Computed values

Calculations on rhombohedral Ga3AlSb4 in R3m with DFT (PBEsol) yield a unit-cell volume (hexagonal axes) of 690.1 Å³ and a number of atoms in the cell of 24.
With r2SCAN+rVV10, we obtain for monoclinic Li2LuBiTe4 in P2/m a unit-cell volume of 227.4 Å³, a number of formula units Z of 1 and a volume per atom of 28.42 Å³.
With rev-vdW-DF2, we obtain for trigonal HfTaNbC3 in P3m1 a unit-cell volume (Z = 1) of 68.68 Å³ and a volume per atom of 11.45 Å³.
Calculations on tetragonal PbO2 in I4_1/amd with SevenNet-l3i5 (machine-learned potential) yield a unit-cell volume of 201.5 Å³, a number of formula units Z of 4 and a volume per atom of 16.79 Å³.
Calculations on Hf5N4 in I4/m with DFT (r2SCAN) yield a unit-cell volume of 231.3 Å³ and a number of formula units Z of 2.
Calculations on tetragonal SrAu2Al2 in P4/nmm with MACE-MPA-0 (machine-learned potential) yield a unit-cell volume (10 atoms) of 217.9 Å³.
Calculations on CsKCa2Sb2 in Pmmm with DFT (PBEsol) yield a unit-cell volume of 264.9 Å³, a number of formula units Z of 1 and a volume per atom of 44.16 Å³.
Calculations on cubic GeSi7 in P-43m with optB88-vdW yield a unit-cell volume of 166.3 Å³, a number of formula units Z of 1 and a volume per atom of 20.79 Å³.
With MACE-MPA-0 (machine-learned potential), we obtain for tetragonal Nb5RuGe2 in P-4m2 a unit-cell volume (8 atoms) of 132.0 Å³.
With DFT (r2SCAN), we obtain for hexagonal ScV6Ge6 in P6/mmm a unit-cell volume (13 atoms) of 194.7 Å³.
With DFT (r2SCAN), we obtain for monoclinic Ca4AuGa in C2/c a unit-cell volume of 748.1 Å³ and a number of atoms in the cell of 24.
With WC, we obtain for chalcopyrite ZnSnP2 in I-42d a unit-cell volume of 356.6 Å³, a number of atoms in the cell of 16 and a volume per atom of 22.29 Å³.
Calculations on RbBiCdF6 in P-6 with DFT (r2SCAN) yield a unit-cell volume of 129.1 Å³, a number of atoms in the cell of 9 and a volume per atom of 14.34 Å³.
Calculations on tetragonal B2NP in I-42d with DFT (PBEsol) yield a unit-cell volume (16 atoms) of 135.9 Å³.
Calculations on orthorhombic CoCrO2(OH)2 in Pmc2_1 with DFT (r2SCAN) yield a unit-cell volume (Z = 2) of 133.9 Å³.
Calculations on orthorhombic CsAgZnS2 in Cmme with r2SCAN+rVV10 yield a unit-cell volume of 513.2 Å³ and a number of atoms in the cell of 20.
With hybrid DFT (HSE06), we obtain for orthorhombic Sc3GeS2 in Immm a unit-cell volume (Z = 2) of 224.6 Å³ and a volume per atom of 18.72 Å³.
Calculations on tetragonal NbW5Ta2 in I4/mmm with WC yield a unit-cell volume (Z = 2) of 262.7 Å³.
Calculations on TiNb2Si2 in P4/mbm with hybrid DFT (HSE06) yield a unit-cell volume of 153.5 Å³, a number of atoms in the cell of 10 and a volume per atom of 15.35 Å³.
With hybrid DFT (HSE06), we obtain for monoclinic Co2Ag2Cu3 in Cm (remark: doubtful) a unit-cell volume of 196.0 Å³ and a number of atoms in the cell of 14.
Calculations on orthorhombic MgHg4S4Se in Imm2 with DFT (r2SCAN) yield a unit-cell volume of 520.9 Å³ and a number of atoms in the cell of 20.
With r2SCAN+rVV10, we obtain for Ba4SnI4 in C2/m a unit-cell volume (18 atoms) of 876.8 Å³.
Calculations on cubic ZrCu4Ga in F-43m with DFT (PBEsol) yield a unit-cell volume (Z = 4) of 325.0 Å³.
With MS2, we obtain for tetragonal InAl2PAs2 in I-4m2 a unit-cell volume of 283.4 Å³ and a number of atoms in the cell of 12.